When orthorhombic Cu2Ga3NiScZr2 (Amm2) is calculated with r²SCAN, the elastic constant (C11) is 142 GPa, the elastic constant (C12) is 129 GPa, the elastic constant (C13) is 123 GPa, the elastic constant (C22) is 202 GPa, the elastic constant (C23) is 65.0 GPa and the elastic constant (C33) is 202 GPa.

We ran r²SCAN on orthorhombic Ca3Mg9Rh2 (Immm) and found that its resistivity times mean free path along worst axis is 19.8 ×10⁻¹⁶ Ω m².

When tetragonal Ni2PdSc3 (P4/mmm) is calculated with r²SCAN, the volume is 16.3 Å³ per atom.

We ran r²SCAN on an Au/ZnSe(001) stack and found that its interface energy is 0.821 J/m².

When P42/nmc HfO2(100) on P63mc GaN(11-20) is calculated with r²SCAN+rVV10 with HSE06 band edges, the valence offset (film less substrate) is -1.89 eV and the conduction offset (film less substrate) is 1.22 eV. When the interface of GaN with HfO2 is measured, the valence band offset is 0.3 eV (in size) and the conduction band offset is 2.5 eV (HfO2's edge is the higher, plasma oxidation of Hf, XPS).

When monoclinic Ga3ZnZr3 (C2/m) is calculated with r²SCAN, the unscreened plasma energy of free electrons is 2.65 eV, the least unscreened plasma energy over polarisations is 2.23 eV, the lowest plasmon is 15.71 eV, the sunlight absorbed by an opaque piece is 48 %, the daylight through a 10 nm film is 30 % and the width of hyperbolic range is 0.00 eV.

We ran r²SCAN on tetragonal Sn3SrZn (I4mm) and found that its reflectance (450 nm) is 61 %, its reflectance (550 nm) is 60 %, its reflectance (633 nm) is 58 % and its reflectance (650 nm) is 57 %.

We ran r²SCAN+DMFT at 600 K with a fixed double counting on orthorhombic AlCo3Mn2 (Cmmm) and found that its magnetic ions' share of the states at the poorer edge of the gap by DMFT, taken as 0 if there is no gap or a wide band sets it is 0.00 %.